DFT results

The (210) surface of pyrite-type copper disulfide (top layer a half-occupied layer of S, then a half-occupied layer of Cu, a half-occupied layer of S and S) was studied in r2SCAN meta-GGA, where its outer atoms move out from slab middle (S) equals 0.10 Å.
The (331) surface of cubic Laves phase NdPt₂ (top layer a half-occupied layer of Pt, then Nd) was studied in r2SCAN meta-GGA, where its outer atoms move out from slab middle (Pt) equals -0.27 Å.
The (101) surface of InGaN₂ (No. 122) (top layer a half-occupied layer of N, then In) was studied in r2SCAN meta-GGA, where its outer atoms move out from slab middle (N) equals 0.06 Å.
The (011̄) surface of WMoO₄ (No. 2) (top layer 2 O, then WMo) was studied in r2SCAN meta-GGA, where its outer atoms move out from slab middle (O) equals -0.07 Å.
Within r2SCAN+rVV10, the (21-30) surface of wurtzite CdS (P63mc) (ending in CdS over CdS) is found to have an outer atoms move out from slab middle (Cd) of -0.54 Å and an outer atoms move out from slab middle (S) of 0.14 Å.
The (101) surface of chalcopyrite zinc tin arsenide (No. 122) (top layer a half-occupied layer of As, then Zn) was studied in r2SCAN+rVV10, where its outer atoms move out from slab middle (As) equals -0.17 Å.
The (011̄2) surface of Zr₃Ru₄Sb (No. 166) (top layer a half-occupied layer of Zr, then 2 Ru) was studied in r2SCAN meta-GGA, where its outer atoms move out from slab middle (Zr) equals -0.21 Å.
Within r2SCAN meta-GGA, the (001) surface of ZnMoO4 (P-1) (ending in 3 O over Zn) is found to have an outer atoms move out from slab middle (O) of -0.01 Å.
The (100) surface of Ag2PO3F (C2/c) (ending in O (out of OF) over P, O, F (out of OF) and Ag) was studied in r2SCAN meta-GGA, where its outer atoms move out from slab middle (O) equals -0.83 Å.
Within r2SCAN+rVV10, the (0001) surface of BaMg₂Bi₂ (No. 164) (top layer a half-occupied layer of Ba, then Bi) (remark: The ionisation energy lies outside the usual range, so it may be wrong) is found to have an outer atoms move out from slab middle (Ba) of -0.49 Å.
Within r2SCAN meta-GGA, the (001) surface of MgRuSn₄ (No. 140) (top layer a half-occupied layer of Mg, then 2 Sn) is found to have an outer atoms move out from slab middle (Mg) of -0.33 Å.
The (112̄0) surface of Mn₂Fe(CN)₆ (manganese ferrocyanide) (No. 162) (top layer N (out of C₂N), then a half-occupied layer of C, 2 N, 2 C (out of C₂N) and Mn₂Fe) was studied in r2SCAN meta-GGA, where its outer atoms move out from slab middle (N) equals 0.15 Å.